Simulation summary

r2SCAN predicts that the (100) surface of Ni3O4 (Fd-3m) (ending in Ni over Ni2O4) has a WF of 4.8 eV. r2SCAN predicts that bismuth vanadate (BiVO₄) (C2) has a distance between the nearest vanadium and oxygen atoms of 1.69 angstrom and a distance between the nearest bismuth and oxygen atoms of 2.14 angstrom. r2SCAN gives Lu4MgGe4 (Pnma) a shear modulus of 45 GPa and a Young's modulus of 115 GPa. r2SCAN predicts that Mg17In10O28(O2)4 (Cm) has a crystallographic density Dx of 5.03 g/cm^3 and an atomization energy per atom of 4.72 eV/atom. r2SCAN predicts that yttrium scandium oxide (Y₃ScO₆) (Cmc2₁) (for T = 600 K) has a size of cubic forces relative to harmonic forces in per cent for classical thermal motion of 21, a percentage contribution of four-phonon processes to the scattering of heat-carrying phonons of 13 and a coherences' conductivity κC as a percentage of total lattice thermal conductivity of 29. r2SCAN gives the Y-Ru-Pd compound Y₂RuPd (P4/mmm) a computed energy band gap of 0.0 eV. r²SCAN+rVV10 gives K₂TiTe₂Se (P1̄) a distance to the convex hull of 25 meV/atom, an atomization energy per atom of 3.60 eV/atom, a crystallographic density Dx of 3.56 g/cm^3 and a ΔEf with SOC of -1.187 eV/atom. r2SCAN predicts that the Mg-Ir-In compound Mg₃Ir₂In (Cmmm) has an unscreened free-electron (Drude) plasma energy of 5.40 eV, a minimum unscreened ħω_p over polarizations of 4.67 eV, an energy of the lowest plasmon mode of 15.70 eV, a localized surface plasmon resonance quality factor −ε1/ε2 at 633 nm of 0.59, a solar absorptance of an opaque sample of 34 % and a VLT (10 nm film) of 32 %. r²SCAN with HSE06 band edges gives antimony replacing germanium (Sb_{Ge}) in Ge(SeO₃)₂ (P2₁/c) a zero-phonon line (ZPL) for hole capture at q = -1 of 3.63 eV, a structural relaxation energy after a defect of charge -1 captures a hole of 1.51 eV, a ⟨ħω⟩ (h⁺ capture, initial q = -1) of 48 meV, a classical barrier height Eb for nonradiative h⁺ capture at q = -1 of 0.74 eV, a PL peak position for radiative hole capture by the -1 charge state of 2.12 eV and a FWHM at 300 K of the luminescence from hole capture by a centre of charge -1 of 0.74 eV. r²SCAN+SOC predicts that copper indium aluminum selenide (Cu₂InAlSe₄) (I4̄2m) (remark: The undoped crystal's own electrons and holes change the coefficient by 10 μV/K or more up to 10¹⁹ per cm³ at 600 K and up to 10¹⁹ at 900 K, and the second set's often at heavier doping and lower temperature too. Those values, of which some even have their sign reversed, hang on the gap, and on giving electrons and holes the same relaxation time. r2SCAN usually makes a gap too narrow. HSE06 gives these bands a gap of 1.14 eV) has a thermoelectric power of the undoped crystal at 300 K of -518 μV K⁻¹, a thermoelectric power of the undoped crystal at 600 K of -246 μV K⁻¹ and a thermoelectric power of the undoped crystal at 900 K of -160 μV K⁻¹. LAK predicts that the Ru-Ni-Cu-Al compound RuNiCuAl₂ (I4mm) has an electronic density of states near the Fermi level (within about 0.2 eV) of 0.420 states/eV per atom. r2SCAN gives Sr2Pd3Cu (R-3m) an unscreened free-electron (Drude) plasma energy of 3.91 eV, a minimum unscreened ħω_p over polarizations of 3.77 eV, an energy of the lowest plasmon mode of 7.86 eV, a solar absorptance of an opaque sample of 45 %, a VLT (10 nm film) of 26 % and a width of the hyperbolic region of 0.00 eV. r²SCAN+U gives paramontroseite vanadium dioxide (remark: without LO-TO splitting) a top zone-centre optical mode of 818 cm⁻¹. When VO2 (low-temperature phase, P21/c) is measured, the highest zone-centre phonon is 710 cm⁻¹ (infrared-active, E perpendicular to a_m, infrared spectroscopy). r2SCAN predicts that TiCoGe (P-62m) (remark: metallic, and in good metals electrons carry most of the heat) has a Pugh's ratio B/G of 1.96, a vl of 6.23 km/s, a transverse acoustic velocity of 3.44 km/s, a Debye sound velocity vD of 3.83 km/s, a Debye characteristic temperature of 477 K and an amorphous limit of the lattice thermal conductivity of 1.3 W/mK. r2SCAN predicts that Y2IrGe2 (C2/m) has an unscreened free-electron (Drude) plasma energy of 2.91 eV, a minimum unscreened ħω_p over polarizations of 2.40 eV, an energy of the lowest plasmon mode of 16.26 eV, a solar absorptance of an opaque sample of 52 %, a VLT (10 nm film) of 29 % and a width of the hyperbolic region of 0.00 eV. HSE06 gives the Ba-Fe-Li compound Ba₂FeLi (R3m) (remark: not the ground state) a maximum spin magnetic moment on a single atom of 3.509 Bohr magnetons.